First-principles data

HfCo$_4$Al (space group F$\bar{4}$3m, No. 216) was studied in DFT-r2SCAN, where its conventional cell volume equals 307.9 Å³, its number of atoms in the cell equals 24 and its volume per atom equals 12.83 Å³.